compound & space group & system & theory & remark & result \\
\hline
triclinic CuSrF$_{6}$ & P$\bar{1}$, no. 2 & - & HSE06 hybrid DFT & - & largest sphere-integrated Cu moment magnitude 0.55 μ_B; largest sphere-integrated F moment magnitude 0.20 μ_B \\
TaN(100) contact to 1L-SnSe$_{2}$ & - & - & r2SCAN+rVV10 & the sheet didn't stay whole & height of the monolayer above the substrate surface 2.44 angstrom; contact work function 3.18 eV; VL shift on addition of the two-dimensional layer 1.93 eV \\
MgAg2 & Cmcm & - & r2SCAN meta-GGA & - & plasma energy ħω_p 8.09 eV; rms electron group velocity at E$_{F}$ 12.2 ×10⁵ m/s; bulk resistivity × electron mean free path 9.59 ×10⁻¹⁶ Ω m²; ħω_p,min 7.87 eV; ω$_{p}$,max 8.48 eV; resistivity–mean free path product along the best axis 8.91 ×10⁻¹⁶ Ω m² \\
Sr3Ru2Sn7 & Cmmm & - & r2SCAN meta-GGA & - & average net Bader charge per Sr atom 1.36 e; average net Bader charge per Ru atom -0.98 e; average net Bader charge per Sn atom -0.30 e \\
tetragonal CdKCsF$_{4}$ & I4mm, no. 107 & - & r2SCAN meta-GGA & - & magnitude of the K quadrupole coupling constant 0.603 MHz; maximum potassium nuclear quadrupole resonance (NQR) frequency 0.302 MHz; principal EFG component V$_{zz}$ at the Cd site -3.55 ×10²¹ V/m²; η of the EFG at Cd 0.00 \\
chalcopyrite cadmium germanium diarsenide & - & As$_\text{Ge}$ defect, growth conditions most conducive to defect formation & r2SCAN+rVV10 with HSE06 band edges & - & formation energy at the VBM for charge state +1 0.45 eV; formation energy at the VBM for charge state 0 0.97 eV; formation energy at the VBM for charge state -1 2.15 eV \\
RbBiF6 & R-3 & electrons & r2SCAN with spin–orbit coupling & - & S at carrier concentration 1e+18 cm⁻³ and T = 900 K -664 μV K⁻¹; S at carrier concentration 1e+19 cm⁻³ and T = 900 K -466 μV K⁻¹; S at carrier concentration 1e+20 cm⁻³ and T = 900 K -271 μV K⁻¹; S at carrier concentration 1e+21 cm⁻³ and T = 900 K -99 μV K⁻¹ \\
rhombohedral Be$_{2}$BaNa$_{2}$F$_{8}$ & R$\bar{3}$m, no. 166 & at the lattice parameters of Na$_{2}$SrBe$_{2}$F$_{8}$ & HSE06 hybrid DFT & - & calculated minimum vertical band gap 9.419 eV \\
rhombohedral TaLi$_{6}$Te$_{4}$I$_{3}$ & R3, no. 146 & - & r2SCAN meta-GGA & - & ρ 4.05 g/cm³; decomposition energy (negative if stable) 51 meV atom⁻¹; cohesion energy 3.19 eV/atom \\
tetragonal Ti$_{4}$SiB & P4/mcc, no. 124 & - & r2SCAN meta-GGA & - & shear modulus 107 GPa; Young's modulus 262 GPa; Poisson's ratio 0.22; ρ 4.54 g/cm³; inverse volume compressibility 158 GPa; Ranganathan–Ostoja-Starzewski anisotropy index 0.08 \\
tetragonal BeHg$_{3}$Te$_{4}$ & I$\bar{4}$2m, no. 121 & V$_\text{Hg}$ defect, 2a site at (0, 0, 0) & HSE06 hybrid DFT & further charges may be stable & transition level (-2/+2) above E$_{v}$ 0.13 eV; transition level (-2/+2) below E$_{c}$ 0.73 eV \\
monoclinic FeNO$_{4}$ & C2, no. 5 & - & HSE06 hybrid DFT & - & maximum atom-resolved spin moment 4.147 μ_B \\
tetragonal SnAl$_{2}$Y$_{5}$ & I4/mcm, no. 140 & - & r2SCAN meta-GGA & - & number of interstitial electrons per formula unit 0.13 \\
cubic BaSbO$_{3}$ & Pm$\bar{3}$m, no. 221 & at 2 GPa & DFT (PBEsol) & - & bulk modulus B$_{0}$ 146 GPa \\
trigonal indium tellurate (In$_{2}$TeO$_{6}$) & P321, no. 150 & - & r2SCAN meta-GGA & - & dE_g/dP 53.1 meV/GPa; calculated band gap volume deformation potential -8.74 eV; calculated a$_{V}$ (lowest direct gap) -8.65 eV; inverse volume compressibility 165 GPa \\
EuBi2O4I & P4/mmm & at 300 K & r2SCAN meta-GGA & - & a-axis lattice thermal conductivity of a single 100 nm grain 6.9 W/m-K; lattice contribution to the thermal conductivity along b within one grain of size 100 nm 6.9 W/m-K; κ$_{L}$ along c in a single 100 nm grain 0.82 W/m-K \\
tetragonal ScBa$_{2}$O$_{3}$F & I4mm, no. 107 & p-type transport & r2SCAN with spin–orbit coupling & - & S at carrier concentration 1e+18 cm⁻³ and T = 300 K 646 μV K⁻¹; S at carrier concentration 1e+19 cm⁻³ and T = 300 K 448 μV K⁻¹; S at carrier concentration 1e+20 cm⁻³ and T = 300 K 251 μV K⁻¹; S at carrier concentration 1e+21 cm⁻³ and T = 300 K 81 μV K⁻¹ \\
monoclinic AgZn$_{2}$O$_{4}$B & P2$_{1}$/c, no. 14 & - & HSE06 hybrid DFT & - & calculated bandgap energy 2.96 eV \\
tetragonal BiAgF$_{4}$ & I4$_{1}$md, no. 109 & - & r2SCAN meta-GGA & - & principal EFG component V$_{zz}$ at the Ag site 5.17 ×10²¹ V/m²; η of the EFG at Ag 0.64; principal EFG component V$_{zz}$ at the Bi site -15.4 ×10²¹ V/m²; η of the EFG at Bi 0.21; magnitude of the Bi quadrupole coupling constant 157 MHz; maximum bismuth nuclear quadrupole resonance (NQR) frequency 26.1 MHz \\
cubic OsLaNaH$_{6}$ & F$\bar{4}$3m, no. 216 & - & r2SCAN meta-GGA & - & calculated lowest direct bandgap including spin-orbit interaction 2.89 eV \\
Zr3Cu2 & I4/mmm & - & mBEEF & - & formation energy -0.11 eV/atom \\
tetragonal InPb$_{2}$I$_{5}$ & I4/mcm, no. 140 & - & r2SCAN+rVV10 and r2SCAN & - & strongest infrared line wavenumber 10 cm^-1; intensity of the strongest IR band 565 km/mol; summed IR intensity ΣI_IR 1163 km/mol; ω$_{LO}$,max 120 cm^-1 \\
orthorhombic Pd$_{3}$TiHf$_{2}$ & Cmmm, no. 65 & - & r2SCAN meta-GGA & - & net magnetization 0.00 μB/atom \\
trigonal SnCa$_{2}$Se$_{3}$ & P$\bar{3}$m1, no. 164 & evaluated at temperature T = 300 K & r2SCAN+rVV10 & - & lattice contribution to the thermal conductivity parallel to a 1.9 W/m-K; κ$_{L}$ along b 1.9 W/m-K; κ$_{lat}$ (c axis) 1.8 W/m-K \\
monoclinic ZrPbK$_{2}$Te$_{4}$ & P2/m, no. 10 & - & r2SCAN shifted to the HSE06 gap with spin–orbit coupling & - & calculated energy difference ΔE (absorption onset minus band gap) 0.35 eV; direct absorption onset at α = 10 μm⁻¹ 1.64 eV; 589 nm absorption coefficient due to k-conserving transitions 34 per μm; η$_{max}$ of an ideal 0.5 μm thick solar cell (direct transitions only) 15.2 % \\
hexagonal AlCoDy$_{3}$S$_{7}$ & P6$_{3}$, no. 173 & - & r2SCAN meta-GGA & 4f levels left out & energy above the convex hull 27 meV atom⁻¹; ρ 5.44 g/cm³; net non-4f magnetic moment 0.00 μB per formula unit \\
monoclinic Ni$_{7}$Zr$_{2}$(11$\bar{2}$) surface & C2/m, no. 12 & nonmagnetic calculation & r2SCAN meta-GGA & - & surface energy σ 2.53 J/m^2 \\
cubic TlPtHfLi & F$\bar{4}$3m, no. 216 & - & r2SCAN+rVV10 & - & formation energy -0.60 eV/atom \\
CN & Pnnm & - & r2SCAN meta-GGA & - & wavenumber of the lowest-lying optical phonon at the Brillouin zone centre (negative if imaginary) 297.4 cm^-1 \\
beta-trisilicon tetranitride & - & nearest-neighbor O$_\text{i}$–C$_\text{Si}$ pair & HSE06 hybrid DFT & C_Si–O_i(+2) can rearrange into a lower defect; C_Si–O_i(0) can rearrange into a lower defect; C_Si–O_i can rearrange into a lower defect; the host may rearrange around C_Si–O_i(+2) & transition level (0/+2) above E$_{v}$ 0.08 eV; transition level (0/+2) below E$_{c}$ 5.69 eV \\
ScTa2Ru3 & P4/mmm & - & PET-OMAD-S (machine-learned potential) & - & wavenumber of the lowest-lying optical phonon at the Brillouin zone centre (negative if imaginary) 79.36 cm^-1 \\
monoclinic Hf$_{2}$BaO$_{5}$ & C2/m, no. 12 & V$_\text{O}$ defect, on the 4i (0.3, 0, 0.62) site & r2SCAN with HSE06 band edges & further charges may be stable & E$_{ZPL}$ (hole capture, initial charge +1) 3.46 eV; structural relaxation energy after a defect of charge +1 captures a hole 1.22 eV; average vibrational quantum for hole capture by a center of charge +1 46 meV; lower bound on the HR factor for hole capture at charge +1 26.5; classical barrier height E$_{b}$ for nonradiative h⁺ capture at q = +1 1.04 eV; luminescence peak if a centre of charge +1 captures a hole radiatively 2.25 eV \\